Computed values

the potassium silver gold carbide K₄Ag₃AuC₈ (space group Fmmm, #69) was studied in PBEsol, where its unit-cell volume equals 1563 Å³, its number of atoms in the cell equals 64 and its volume per atom equals 24.42 Å³.
Within r2SCAN, the Mg-Cu-Au compound Mg₂CuAu₄ (space group I4/mmm, #139) is found to have a unit-cell volume of 247.5 Å³ and a number of formula units Z of 2.
Within revPBE+D3, Ba₆SbB₃S₁₂ (space group P2₁/c, #14) is found to have a unit-cell volume (Z = 4) of 2178 Å³.
Within LDA, HgZn3Te4 (space group Amm2) is found to have a unit-cell volume of 462.4 Å³ and a number of atoms in the cell of 16.
the copper chromium sulfide CuCr₂S₄ (space group Cm, #8) was studied in PBE, where its unit-cell volume equals 228.6 Å³, its number of formula units Z equals 2 and its volume per atom equals 16.33 Å³.
Within PBEsol, the Ba-Au-Ni-Sn compound BaAuNiSn₂ (space group P4/nmm, #129) is found to have a unit-cell volume (10 atoms) of 230.9 Å³.
Ba3Rh2In2 (space group C2/m) was studied in r²SCAN+rVV10, where its unit-cell volume equals 471.8 Å³, its number of atoms in the cell equals 14 and its volume per atom equals 33.70 Å³.
Within r²SCAN+rVV10, Ra2Be4AsP3 (space group Amm2) is found to have a unit-cell volume of 382.7 Å³, a number of atoms in the cell of 20 and a volume per atom of 19.13 Å³.
Within r²SCAN+U, the lithium magnesium titanium oxide LiMg₇Ti₈O₂₄ (space group R3, #146) is found to have a unit-cell volume (hexagonal axes) of 1234 Å³, a number of atoms in the cell of 120 and a volume per atom of 10.28 Å³.
cristobalite-like BPO₄ was studied in HSE06, where its unit-cell volume (12 atoms) equals 128.5 Å³.
Within HSEsol, post-perovskite CaIrO₃ is found to have a unit-cell volume of 219.2 Å³ and a number of atoms in the cell of 20.
Na₂Cd₁₅Si₈O₃₂ (space group P-1, #2) was studied in r2SCAN, where its unit-cell volume (Z = 1) equals 750.1 Å³ and its volume per atom equals 13.16 Å³.
Sn₂Pb₂SSe₃ (space group R3m, #160) was studied in HSEsol, where its unit-cell volume (hexagonal axes) equals 638.8 Å³ and its number of formula units Z equals 3.
In₃PAs₂ (space group P3m1, #156) was studied in PET-OMat-S (machine-learned potential), where its unit-cell volume (Z = 1) equals 171.4 Å³ and its volume per atom equals 28.57 Å³.
the cobalt nickel oxide CoNiO₂ (space group R-3m, #166) was studied in SevenNet-l3i5 (machine-learned potential) (remark: doubtful: it relaxed to a cell whose proportions differ from the given one's by over 8%), where its unit-cell volume (hexagonal axes) equals 117.6 Å³ and its number of formula units Z equals 3.
the Li-Hg-Pb compound Li₂HgPb (space group Fm-3m, #225) was studied in r²SCAN+rVV10, where its unit-cell volume (16 atoms) equals 306.7 Å³.
the lithium lead sulfide Li₂Pb₂S₃ (space group C2/m, #12) was studied in LDA (remark: doubtful: it relaxed to a cell whose proportions differ from the given one's by over 8%), where its unit-cell volume (Z = 2) equals 295.9 Å³ and its volume per atom equals 21.13 Å³.
AuTlGa (space group Imma) was studied in PET-OMAD-S (machine-learned potential), where its unit-cell volume (Z = 4) equals 248.2 Å³.
Within HISS, the cadmium manganese telluride Cd₂MnTe₃ (space group P6₃mc, #186) (remark: not the ground state) is found to have a unit-cell volume of 410.2 Å³ and a number of atoms in the cell of 12.
Sr4Zn (space group I4/mmm) was studied in HSE06, where its unit-cell volume equals 457.3 Å³ and its number of atoms in the cell equals 10.
Within PET-OMat-S (machine-learned potential), the hafnium aluminum arsenide Hf₆AlAs₂ (space group P-62m, #189) is found to have a unit-cell volume (Z = 1) of 177.2 Å³ and a volume per atom of 19.69 Å³.
Within LDA, CrSe2 (space group Cmcm) is found to have a unit-cell volume of 219.3 Å³, a number of atoms in the cell of 12 and a volume per atom of 18.28 Å³.
Ag₂ZnSiTe₄ (space group I-4, #82) was studied in vdW-DF-C09, where its unit-cell volume equals 467.1 Å³ and its number of atoms in the cell equals 16.
ZrNbCO (space group P4/mmm, #123) was studied in r2SCAN, where its unit-cell volume equals 46.78 Å³ and its number of atoms in the cell equals 4.